DFT results

Ba$_3$ZrRu$_2$O$_9$ (No. 194) by DFT-r2SCAN => ħω_p 0.95 eV, Fermi-surface rms average of v$_F$ 1.33 ×10⁵ m/s, interconnect figure of merit ρλ 77.5 ×10⁻¹⁶ Ω m², ħω_p,min 0.61 eV, max. plasma freq. 1.41 eV, figure of merit ρλ along the optimal transport axis 38.5 ×10⁻¹⁶ Ω m²
Pb$_2$SnAt$_6$ (No. 12) by r2SCAN+rVV10 => shortest Sn–At bond length 3.27 angstrom, shortest Pb–At bond length 3.31 angstrom
Zn$_8$Ga$_6$Al (No. 148) by DFT-r2SCAN => CIE L* 94, CIE a* 0.00, CIELAB b* 0.00, chroma C* 1
C$_{10}$H$_{15}$N$_3$OS (No. 2) by r2SCAN+rVV10 shifted to the HSE06 gap => n(589 nm) at 55° from the a axis 1.56, index of refraction at 39° to the b-axis for a wavelength of 589 nm 1.84, n(589 nm) at 35° from the a axis 1.90
ScMgPd$_2$Ga$_2$(10$\bar{1}$0) slab (No. 164), outermost layer PdGa, subsurface ScMg by DFT-r2SCAN => perpendicular relaxation of the outermost gallium atoms away from the slab's central plane -0.03 angstrom, perpendicular relaxation of the outermost palladium atoms away from the slab's central plane -0.12 angstrom
NiScF$_6$ (No. 148) by r2SCAN+U => unsigned quadrupole coupling constant (QCC) of Sc 1.73 MHz, highest NQR transition frequency for Sc 0.371 MHz, principal EFG component V$_{zz}$ at the F site 10.8 ×10²¹ V/m², F-site field-gradient asymmetry parameter 0.08
AgGaTe$_2$(101)/cubic GaN(110) heterostructure by r2SCAN+rVV10 with HSE06 band edges => E$_v$(AgGaTe$_2$) - E$_v$(GaN) 1.61 eV, E$_c$(AgGaTe$_2$) - E$_c$(GaN) -0.34 eV
BaLaAgSi$_3$ (No. 69) by DFT-r2SCAN => mean atomic volume 24 Å³ per atom
Fe$_2$CoZnN (No. 123) by r2SCAN+SOC => orbital magnetic moment of cobalt with spins along c 0.098 Bohr magnetons, orbital magnetic moment of nitrogen with spins along c 0.002 Bohr magnetons, μ$_{orb}$ of Co (spins ∥ a) 0.035 Bohr magnetons, μ$_{orb}$ of N (spins ∥ a) 0.002 Bohr magnetons
NiMnS$_4$ (No. 12), at 600 K by r2SCAN+rVV10 => median mean free path of heat-carrying phonons 34 nm, median group velocity of heat-carrying phonons 3.2 km s⁻¹, median phonon scattering time for heat-carrying modes 9.3 ps
K$_2$CuNiO$_4$ (No. 43) by r2SCAN+U => principal EFG component V$_{zz}$ at the Cu site -7.49 ×10²¹ V/m², Cu-site field-gradient asymmetry parameter 0.41, unsigned quadrupole coupling constant (QCC) of Cu 39.9 MHz, highest NQR transition frequency for Cu 20.5 MHz, principal EFG component V$_{zz}$ at the Ni site -13.9 ×10²¹ V/m², Ni-site field-gradient asymmetry parameter 0.58
Au$_3$Cu$_2$(110) slab (No. 139), 6.0 Å film by DFT-r2SCAN => DOS within ~0.2 eV of E$_F$ 0.314 states/eV per atom
Hf4AuC2Bi (P-6m2) by DFT-r2SCAN => real permittivity ε′ at 633 nm -3.0, optical dielectric constant (imaginary part, 633 nm) 18
Y$_2$CuGaGe$_2$ (No. 44) by DFT-r2SCAN => shear modulus 61 GPa, elastic modulus 150 GPa
Mg2Au8Al (Immm) by DFT-r2SCAN => single-crystal elastic constant C11 170 GPa, single-crystal elastic constant C12 97.1 GPa, single-crystal elastic constant C13 91.4 GPa, single-crystal elastic constant C22 141 GPa, single-crystal elastic constant C23 116 GPa, single-crystal elastic constant C33 146 GPa
NbV4Ir5 (P4/mmm) by DFT-r2SCAN => electronic density of states at the Fermi level N(E$_F$) 0.76 per eV per atom
Cu$_2$InGaTe$_4$ (No. 121) by r2SCAN and r2SCAN+rVV10 => total (electronic + ionic) dielectric constant 14
film of WB(001) on MgSe$_2$(100) by r2SCAN+rVV10 => shortest nearest-neighbor distance across the interface 2.09 angstrom, dipole potential step across the interface -0.36 eV
Sr2Ni2In5Sn (C2) by HSEsol => calculated band gap 0.0 eV
CuSF (No. 2) by DFT-r2SCAN => fractional change in magnetic moment per fractional change in volume 1.43, bulk modulus (K) 67.4 GPa
Na$_2$TlLaF$_8$ (No. 47) by DFT-r2SCAN => effective mass of electrons 1.00 m_e
AlP$_{1-x}$Sb$_x$ (x = 0.875)/GaSb interface grown on InAs(110) by HSE06+SOC => E$_c$(GaSb) - E$_c$(AlP$_{0.125}$Sb$_{0.875}$) -0.277 eV, E$_v$(AlP$_{0.125}$Sb$_{0.875}$) - E$_v$(GaSb) -0.548 eV, calculated band gap E$_g$ of AlP$_{0.125}$Sb$_{0.875}$ 1.444 eV, calculated band gap E$_g$ of GaSb 0.619 eV
Ga$_5$N$_4$As (No. 44) by DFT-PBEsol => lowest zone-center optical phonon frequency (negative if imaginary) 80.75 cm⁻¹
RbNaTiO$_3$ (No. 15), at 600 K by DFT-r2SCAN => phonon frequency at 50% of cumulative κ$_{lat}$ (grain size 100 nm) 110 cm⁻¹, phonon frequency at 90% of cumulative κ$_{lat}$ (grain size 100 nm) 522 cm⁻¹